Calculated properties

CaScHfIr2 (I-4m2) by r2SCAN => cell volume 217.0 Å³, number of atoms in the cell 10, volume per atom 21.70 Å³
F6MnRbZn (Imma) by PBE+U => cell volume (36 atoms) 582.5 Å³
AlLiS2 (Pna21) by r2SCAN+rVV10 => cell volume 314.2 Å³, number of formula units Z 4
rock-salt CaSe by PBE+D3(BJ) => cell volume 202.1 Å³, number of atoms in the cell 8
Al2GeTe4 (R-3m) by r2SCAN+rVV10 => cell volume (hexagonal axes, Z = 3) 652.5 Å³
Mn3Al3SiGe2 (Fmm2) by PBEsol => cell volume 448.6 Å³, number of atoms in the cell 36, volume per atom 12.46 Å³
RbS4Ta2 (Pmm2) by r2SCAN => cell volume (Z = 1) 164.0 Å³
CsH6IrMn (P312) by r2SCAN => cell volume (9 atoms) 129.0 Å³, volume per atom 14.33 Å³
Cl4InLi (R-3m) by PBE+D3(BJ) => cell volume (hexagonal axes, 18 atoms) 403.4 Å³
AlInO3 (P63/mmc) by PET-OMat-S (machine-learned potential) => cell volume 112.4 Å³, number of formula units Z 2, volume per atom 11.24 Å³
C18H18N8Pd (P-1) by r2SCAN+rVV10 => cell volume 409.1 Å³, number of formula units Z 1
CoCu2In (P4/mmm) by r2SCAN (remark: doubtful: the run may have ended in a false, metastable or unconverged electronic or spin state) => cell volume 52.74 Å³, number of formula units Z 1
Ag3CuSe2 (R32) by r2SCAN => cell volume (hexagonal axes, Z = 3) 381.9 Å³
NaPS2 (C2/c) by LDA => cell volume (Z = 4) 317.1 Å³, volume per atom 19.82 Å³
body-centered cubic Ge (Im-3m) by MACE-MPA-0 (machine-learned potential) => cell volume (2 atoms) 39.16 Å³
Sc3BrCl2I6 (Cm) by vdW-DF3-opt2 => cell volume 980.6 Å³, number of atoms in the cell 24